Calculations on Sc₃MoB₇ in #63 with DFT-r2SCAN yield a volume of the unit cell of 457.6 Å³ and a number of atoms in the cell of 44.

Calculations on Ti₃MoNi in #160 with DFT-r2SCAN yield a volume of the unit cell (hexagonal axes) of 224.8 Å³ and a number of atoms in the cell of 15.

Calculations on K₄Ac₃PuS₈ in #166 with r2SCAN+rVV10 yield a volume of the unit cell (hexagonal axes) of 1428 Å³ and a number of atoms in the cell of 48.

With DFT-r2SCAN, we obtain for Mo₂SbS₂ in #11 a volume of the unit cell (10 atoms) of 192.0 Å³.

With DFT-r2SCAN, we obtain for hcp elemental iron a volume of the unit cell (2 atoms) of 24.34 Å³.

With DFT-r2SCAN, we obtain for NaVSe2F2 in P21 a volume of the unit cell (Z = 2) of 237.6 Å³.

Calculations on Lu₃Fe₂Si₃ in #63 with DFT-r2SCAN yield a volume of the unit cell (32 atoms) of 557.8 Å³.

With DFT-r2SCAN, we obtain for Si₂CGe in #115 a volume of the unit cell (4 atoms) of 60.34 Å³.

Calculations on cobalt monoaluminide (CoAl) in #198 with EAM (force field) yield a volume of the unit cell (Z = 4) of 111.7 Å³ and a volume per atom of 13.96 Å³.

With PBE+U, we obtain for Mg₃RhFeO₆ in #15 a volume of the unit cell (44 atoms) of 496.3 Å³ and a volume per atom of 11.28 Å³.

Calculations on C₁₀H₁₂MnN₂O₆ in #15 with r2SCAN+rVV10 yield a volume of the unit cell of 1022 Å³ and a number of atoms in the cell of 124.

Calculations on Ag₂CuSn₉ in #12 with PET-OMat-S (machine-learned potential) yield a volume of the unit cell of 610.3 Å³ and a number of formula units Z of 2.

With r2SCAN+rVV10, we obtain for CsAg2VSeS3 in Pna21 a volume of the unit cell (Z = 4) of 862.4 Å³.

Calculations on TlV₅Se₈ in #8 with DFT-r2SCAN yield a volume of the unit cell of 596.1 Å³ and a number of atoms in the cell of 28.

Calculations on ZrTaW8 in P-1 with DFT-r2SCAN yield a volume of the unit cell (10 atoms) of 165.1 Å³ and a volume per atom of 16.51 Å³.

Calculations on Ti2PtS4Se2 in C2/m with rVV10 yield a volume of the unit cell (18 atoms) of 374.6 Å³.